| Crystal | Symmetry | System | Functional | Remark | Result |
|---|---|---|---|---|---|
| Mo2Co | I4/mcm, #140 | - | DFT (PBEsol) | - | theoretical density 10.20 g/cm^3; D(EF) 1.08 per eV per atom |
| InGa3Al4As8 | C2 | at 4.5 GPa | PET-MAD-S 1.6 (machine-learned potential) | - | V/N 22.1 Å³/atom |
| Mg14NiVO16 | P4/mmm, #123 | - | r2SCAN+U | - | G-modulus 132 GPa; elastic modulus 315 GPa; Poisson ratio (ν) 0.19; theoretical density 3.92 g/cm^3; K 171 GPa; universal anisotropic index 0.06 |
| Mg(NH3)2Br2 | Pnma, #62 | - | r2SCAN+rVV10 | - | main component Vzz of the EFG tensor at Mg -3.72 ×10²¹ V/m²; EFG asymmetry parameter η at the Mg site 0.04; magnitude of the Mg quadrupole coupling constant 17.9 MHz; Mg NQR frequency ν_NQR (highest line) 5.37 MHz; main component Vzz of the EFG tensor at Br -8.79 ×10²¹ V/m²; EFG asymmetry parameter η at the Br site 0.20 |
| Pd2Ga3 | P-3m1, #164 | - | r2SCAN meta-GGA | - | ωp 5.50 eV; square root of the mean-square Fermi velocity 8.08 ×10⁵ m/s; figure of merit ρ0λ 14.8 ×10⁻¹⁶ Ω m²; minimum unscreened plasma frequency 4.54 eV; maximum plasma frequency 5.92 eV; product of resistivity and electron mean free path along the most favourable axis 13.1 ×10⁻¹⁶ Ω m² |
| Ba2HFCl2 | P-4m2, #115 | - | DD-r2SCANH | - | calculated bandgap 6.52 eV |
| Pd(111) on CaWO4(001) (scheelite structure) | - | - | r2SCAN+rVV10 with HSE06 band edges | - | electron Schottky barrier 1.78 eV |
| CeBi6O12 | P1, #1 | temperature: 300 | r2SCAN meta-GGA | - | lattice contribution to the thermal conductivity at 300 K, maximized over direction (Boltzmann equation, r2SCAN functional) 1.90 W m⁻¹ K⁻¹; lattice contribution to the thermal conductivity at 300 K (directional average, single isotope per element, r2SCAN + BTE) 1.64 W m⁻¹ K⁻¹; four-phonon scattering fraction for heat-carrying modes at 300 K from the Boltzmann transport equation with r2SCAN 12.1 %; cutoff MFP giving half of the total lattice thermal conductivity at 300 K by the BTE with the r2SCAN meta-GGA 23.0 nm; phononic thermal conductivity κph parallel to the crystallographic a axis at 300 K from the BTE at the r2SCAN level 1.56 W m⁻¹ K⁻¹; r2SCAN lattice thermal conductivity κL in the b direction at 300 K from the phonon Boltzmann equation 1.56 W m⁻¹ K⁻¹ |
| HoNiPb5 | Cm, #8 | - | r2SCAN meta-GGA | - | V/N 26.9 Å³/atom |
| ZrS3 | P21/m, #11 | at a temperature of 600 K | r2SCAN+rVV10 | - | a-axis lattice thermal conductivity 5.2 W m⁻¹ K⁻¹; lattice thermal conductivity along the b axis 10 W m⁻¹ K⁻¹; lattice thermal conductivity along the c axis 0.95 W m⁻¹ K⁻¹ |
| Ta2NbIr | Ama2 | - | r2SCAN meta-GGA | - | unscreened Drude ħω_p 3.89 eV; lowest plasmon energy ħω_pl 23.02 eV; solar absorptance at zero transmittance 36 %; visible light transmittance of a 10 nm film 11 %; hyperbolic bandwidth 0.00 eV; average interband ε₂ between 800 and 2500 nm 55 |
| Hf2Ti3Ge4 | P21/c, #14 | (1 0 0)-oriented surface, 12.9 Å thick film | EV93 | - | work function 4.34 eV |
| melt-quenched amorphous Ge25Se38Te37 | - | - | r2SCAN+rVV10 | a learned potential made the glass | static dielectric constant (electronic + ionic) 15.5 |
| AcPd2Al3 | P6/mmm, #191 | - | r2SCAN meta-GGA | - | (ρλ)_max (worst transport axis) 15.7 ×10⁻¹⁶ Ω m² |
| AgCdCl6 | P-1 | - | HSE06 hybrid DFT | - | largest unsigned sphere-projected magnetic moment among silver sites 0.42 μ_B; largest unsigned sphere-projected magnetic moment among chlorine sites 0.13 μ_B |
| CuGaCl4 | P-42c | - | r2SCAN meta-GGA | - | m*_DOS (electrons) 0.51 m_0; NC (300 K) 9.3e+18 per cm³; E_CB2 − E_CB1 0.79 eV; hole effective mass 16 m_0; density of states effective mass of holes 9.8 m_0; valence band effective density of states Nv at 300 K 7.7e+20 per cm³ |
| Nb2Ni | P42/mnm, #136 | - | r2SCAN meta-GGA | - | V/N 15.4 Å³/atom |
| Na(110) (Im-3m) deposited on LaVO4(001) (P21/c) | - | - | r2SCAN+rVV10 with HSE06 band edges | this method failed a lab check: a barrier's change between two metals on one substrate | electron Schottky barrier 0.588 eV; hole Schottky barrier 4.53 eV |
| Sc3GaO | Pm-3m, #221 | - | PET-OMat-S (machine-learned potential) | - | lowest Γ-point phonon frequency excluding acoustic modes (imaginary reported as negative) 134.1 cm⁻¹ |
| 1L-SnS2/1L-TiNBr | - | - | r2SCAN+rVV10 with HSE06 band edges | - | Ec(SnS2) - Ec(TiNBr) 0.423 eV |
| GaSe | C2/m | As on Se's site, site 4i at 0.34 0 0.32, in the growth that favours it most | r2SCAN+rVV10 with HSE06 band edges | - | defect formation energy at mid-gap 0.51 eV |
| TiTaSe4 | C2/m, #12 | - | r2SCAN+rVV10 | - | ωp 3.47 eV; square root of the mean-square Fermi velocity 5.23 ×10⁵ m/s; figure of merit ρ0λ 21.9 ×10⁻¹⁶ Ω m²; minimum unscreened plasma frequency 1.24 eV; maximum plasma frequency 4.39 eV; product of resistivity and electron mean free path along the most favourable axis 14.1 ×10⁻¹⁶ Ω m² |
| Si2Se | Cmcm, #63 | - | r2SCAN+rVV10 | - | DOS(EF) 0.013 per eV per atom |
| Sr2CaS3 | P-3m1, #164 | - | GW (G₀W₀@PBE) | - | calculated lowest direct band-gap energy E_dir 4.631 eV |